DFT results

1. NiCu(110) (space group Pm-3m), film thickness 7.9 Å: DFT (PBEsol) work function φ 5.03 eV
2. Rb2CuTaS4 (space group F222): an optimally tuned hybrid (PBE-based) tuned percentage of short-range HF exchange 28.7 %, WF spread Ω for the orbital used to tune the hybrid 2.27 Å²
3. scheelite SrWO4: DFT (PBEsol) (remark: doubtful) cell length c 11.85 Å; vs measured: a = 5.405, c = 11.9 Å (tetragonal)
4. Na2Cd3Cl8 (space group R-3m), (01-15) surface: r2SCAN+rVV10 surface energy γ 0.34 J m-2